Simulation summary

NaRuO₃ in P2₁/m, no. 11 | GGA-PBEsol | magnetic moment per atom: 0.20 μ_B/atom
HfNbV in Imma, no. 74 | r²SCAN | N(E_F): 1.23 per eV per atom
Ti₂MoP₂ in P4/mbm, no. 127 | r²SCAN | C11: 322 GPa | C12: 95.2 GPa | C13: 124 GPa | C33: 290 GPa | C44: 120 GPa | C66: 104 GPa
ordered Cd₀.₇₅Zn₀.₂₅Se in P-43m, no. 215, substitutional indium impurity at the cadmium site, in the growth limit that most favours this defect | r²SCAN+rVV10 with HSE06 band edges | formation energy (E_F = E_g/2): -0.40 eV
LaPtAgAl2 in P4/nmm | r²SCAN | energy of the highest-frequency phonon mode: 38 meV
W4Ag in I4/m | GGA-PBEsol | lowest zone-center optical phonon frequency (negative if imaginary): 121.9 1/cm | phonon resistivity ρ_ph perpendicular to c at T = 300 K: 40.09 micro-ohm cm | c-axis resistivity due to electron-phonon scattering at 300 K: 26.03 micro-ohm cm | electron-phonon coupling strength λ: 0.691 | mean free path of electrons at 300 K: 3.440 nm
ordered Sn₀.₅Ge₀.₅I₂ in P2/m, no. 10, neutral tin vacancy | r²SCAN | vacancy-induced change in total magnetic moment: 0.00 μ_B
AlB2-type chromium diboride | revTPSS | unit-cell edge length a: 2.947 Å | cell parameter along the c axis: 3.015 Å; vs observed: a = 2.974, c = 3.071 Å (ceramic, 298 K, X-ray powder diffraction)
Y₈Sc in I4/mmm, no. 139 | r²SCAN | number of electrons outside the atoms per formula unit: 0.25
Y₆CoSb₂ in P-62m, no. 189 | r²SCAN+rVV10 | EFG V_zz (Co): 3.05 ×10²¹ V/m² | asymmetry parameter of the electric field gradient at Co: 0.00 | absolute value of eQV_zz/h at the cobalt nucleus: 31.0 MHz | highest NQR transition frequency for Co: 6.64 MHz | EFG V_zz (Sb): -2.62 ×10²¹ V/m² | asymmetry parameter of the electric field gradient at Sb: 0.00
Ca₅As₄ in Cmce, no. 64, electrons in the conduction band | HSE06 + SOC | Seebeck coefficient at 600 K and a carrier concentration of 1e+18 cm⁻³: -738 μV/K | Seebeck coefficient at 600 K and a carrier concentration of 1e+19 cm⁻³: -552 μV/K | Seebeck coefficient at 600 K and a carrier concentration of 1e+20 cm⁻³: -354 μV/K | Seebeck coefficient at 600 K and a carrier concentration of 1e+21 cm⁻³: -151 μV/K
La₁₂Cu₅Bi in Immm, no. 71 | r²SCAN | N(E_F): 0.90 per eV per atom
ScHfTe₄ in P2/m, no. 10 | r²SCAN+rVV10 | per-atom electron population of the occupied Sc(3d) states: 1.8 | centre of gravity of the occupied Sc 3d states with respect to the Fermi energy: -1.72 eV | per-atom electron population of the occupied Hf(5d) states: 2.8 | per-atom electron population of the occupied Te(5s) states: 1.8 | centre of gravity of the occupied Te 5s states with respect to the Fermi energy: -10.47 eV | per-atom electron population of the occupied Te(5p) states: 4.4
Ba2FeInO5 in Imma, at 300 K | r²SCAN+U | cutoff frequency for 50% of the phonon heat transport in 100 nm grains: 73 1/cm | cutoff frequency for 90% of the phonon heat transport in 100 nm grains: 341 1/cm
LuAlSn in P-6m2, no. 187 | PET-OMat-S (machine-learned potential) | lowest zone-center optical phonon frequency (negative if imaginary): 57.01 1/cm
Ba₂ZrH₈ in Pnma, no. 62 | r²SCAN | energy separation between the two highest valence bands: 0.00 eV
CaEu₂UO₆ in P2₁/c, no. 14 | r²SCAN | magnetic moment per atom: 1.40 μ_B/atom
Pt₈Zn₂Sb in C2/m, no. 12 | r²SCAN | unscreened Drude plasma frequency ħω_p: 3.66 eV | lowest unscreened intraband plasma energy over electric-field directions: 3.38 eV | lowest plasmon energy: 21.82 eV | localized surface plasmon resonance quality factor −ε_1/ε_2 at 633 nm: 0.24 | solar absorptivity of the opaque material: 36 % | T_vis of a 10 nm film: 20 %
V4WCr3N4 in Amm2 | MACE-MPA-0 (machine-learned potential) (remark: without LO-TO splitting) | maximum zone-center phonon frequency (no LO-TO splitting): 504 1/cm
Y₄PtPTe₂ in P2/m, no. 10 | r²SCAN+rVV10 | ε_2^inter(0.5 eV): 38 | ε_2^inter(0.75 eV): 22 | ε_2^inter(1 eV): 9.1 | ε_2^inter(1.25 eV): 5.6 | ε_2^inter(1.5 eV): 4.2 | ε_2^inter(2 eV): 3.0
NiSi(001)/Si(001) interface with interstitial F, at a coverage of 0.56 × 10¹⁴ atoms cm⁻² | r²SCAN (remark: another sort of site lies lower; a nearly equal site gives another shift; the contact is strongly strained; an idealized interface; this method failed its lab check) | E_seg (from bulk Si): -1.94 eV | E_seg (relative to bulk NiSi): -3.45 eV
MnPt3 in I4/mmm | r²SCAN | maximum sphere-projected spin moment: 4.08 μ_B; vs observed: MnPt3 (Cu3Au type, Pm-3m): ordered moment = 3.6 μB (for Mn, 77 K, neutron diffraction and magnetization)
F-43m ZnSe(111)A/R-3m Bi₂Se₃(0001) heterostructure | r²SCAN+rVV10 with HSE06 band edges | valence band offset of ZnSe with respect to Bi₂Se₃: 0.67 eV
ordered Mg₀.₅Zn₀.₅S in P-4m2, no. 115 | derived from HSE06 and from an estimate of the branch point (r²SCAN) | shifted charge neutrality level (CNL) relative to the CBM: -1.454 eV
WNi₂Cu in P4/mmm, no. 123 | HSE | computed electronic band gap: 0.00 eV
P2₁/m ZrS₃(001)/R-3m GeSb₂Te₄(0001) heterostructure | r²SCAN+rVV10 with HSE06 band edges | valence band offset of ZrS₃ with respect to GeSb₂Te₄: -2.00 eV
MnHfCl₆ in R-3, no. 148 | r²SCAN+U+rVV10 | magnetic moment per atom: 0.00 μ_B/atom
La₃SeS₂ in Immm, no. 71 | r²SCAN+rVV10 | ε_2^inter(3 eV): 2.1 | ε_2^inter(5 eV): 5.1
PbTe₂ in I4/mcm, no. 140 | r²SCAN | mean atomic volume: 33.8 A^3/atom
Ti₃Ni₃PtBi₄ in Cm, no. 8 | r²SCAN | unit-cell edge length a: 8.635 Å | b: 8.670 Å | cell parameter along the c axis: 7.358 Å | density ρ: 9.973 g/cm³ | average nearest-neighbor distance ⟨d_NN⟩: 2.568 Å | ∠(a, c) of the conventional cell: 125.3 °
P4/mmm TiAl(001) contact on P2₁/c La₂SiO₅(010) | r²SCAN+rVV10 with HSE06 band edges (remark: this method failed a lab check: a barrier's change between two metals on one substrate) | Schottky barrier to the conduction band: 1.03 eV | Schottky barrier to the valence band: 5.21 eV
SrAu₄Sn in C2/m, no. 12 | r²SCAN | partial DOS of Sr 4d states at E_F per eV and Sr atom: 0.43 | partial DOS of Au 5d states at E_F per eV and Au atom: 0.091 | partial DOS of Sn 5s states at E_F per eV and Sn atom: 0.056 | partial DOS of Sn 5p states at E_F per eV and Sn atom: 0.70